DFT (r2SCAN) run on HoIr3B2 [P6/mmm] finished: DOS at E_F = 0.28 per eV per atom
DFT (r2SCAN) run on cubic Laves phase TiCr2, +0.5% uniaxial strain along [111] finished: lowest zone-center optical phonon frequency (negative if imaginary) = 235.3 cm^-1
hybrid DFT (HSE06) run on CdI2-type hafnium(IV) sulfide, vanadium substitutional on Hf finished: (0/-1) thermodynamic transition level above the valence band edge = 0.42 eV, (0/-1) thermodynamic transition level below the conduction band edge = 1.46 eV, (-1/-2) thermodynamic transition level above the valence band edge = 1.76 eV, (-1/-2) thermodynamic transition level below the conduction band edge = 0.12 eV
r²SCAN+rVV10 run on amorphous AsSe (atomic ratio As:Se = 46:54) (remark: a learned potential made the glass) finished: harmonic c_V at 100 K = 0.225 J/(g K), harmonic c_V at 150 K = 0.269 J/(g K), harmonic c_V at 200 K = 0.290 J/(g K), harmonic c_V at 250 K = 0.301 J/(g K), harmonic c_V at 300 K = 0.307 J/(g K), harmonic c_V at 400 K = 0.314 J/(g K)